With DFT-r2SCAN, we obtain for C at the O position in m-hafnia a metastable (5+/4+) thermodynamic transition level above the valence band edge of 0.58 eV, a metastable (3+/2+) thermodynamic transition level above the valence band edge of 2.12 eV, a metastable (2+/+) thermodynamic transition level above the valence band edge of 1.99 eV, a metastable (+/0) thermodynamic transition level above the valence band edge of 2.31 eV, a metastable (0/-) thermodynamic transition level above the valence band edge of 1.99 eV and a metastable (-/2-) thermodynamic transition level above the valence band edge of 2.26 eV.

Calculations on Mg at the In position neighboring a vacancy on the In sublattice in c-indium(III) oxide with DFT-r2SCAN yield a metastable (2-/3-) thermodynamic transition level above the valence band edge of 1.54 eV.